We ran r²SCAN+rVV10 with HSE06 band edges on the nickel(001)/lanthanum oxyorthosilicate (100) interface and found that its electron barrier is 2.55 eV.

When C2/m Ni3Sn4(001) on P-4m2 CdZnTe2(001) [zincblende (100)] is calculated with r²SCAN+rVV10 with HSE06 band edges (remark: this method failed a lab check: a barrier's change between two metals on one substrate), the electron barrier is 0.83 eV and the hole barrier is 0.70 eV.

We ran r²SCAN+rVV10 with HSE06 band edges on a rhombohedral molybdenum diboride (01-12) contact on trigonal Rb2PtC2(10-10) (remark: this method failed a lab check: a barrier's change between two metals on one substrate) and found that its electron barrier is 0.22 eV and its hole barrier is 1.27 eV.

When a Gd5Si3 contact on 6H-SiC(0001) is calculated with r²SCAN with HSE06 band edges (remark: this method failed its lab check; 4f levels left out), the electron barrier is 0.83 eV and the hole barrier is 2.08 eV.

When the 4H-SiC–Hf0.9Be0.1O1.9 interface is calculated with r²SCAN with hybrid band edges (remark: a learned potential made the glass; this method failed a lab check: barrier for electrons), the electron barrier is 0.792 eV.

We ran r²SCAN+rVV10 with HSE06 band edges on P4/mmm MnPt(101) on P212121 BaGeO3(001) (remark: this method failed a lab check: a barrier's change between two metals on one substrate) and found that its electron barrier is 0.306 eV and its hole barrier is 5.20 eV.

When a face-centered cubic platinum(111) contact on silicon carbide (110) [F-43m], coincidence cell 2 is calculated with r²SCAN+rVV10 with HSE06 band edges (remark: this method failed a lab check: a barrier's change between two metals on one substrate), the electron barrier is 1.05 eV and the hole barrier is 1.17 eV. In the lab, Pt on SiC shows a Schottky barrier for electrons of 1.7 eV (300 K, n-type; average where reported values spread).

When a titanium disilicide (111) [Fddd] contact on cubic strontium oxide (100) is calculated with r²SCAN+rVV10 with HSE06 band edges (remark: this method failed a lab check: a barrier's change between two metals on one substrate), the electron barrier is 1.46 eV and the hole barrier is 3.32 eV.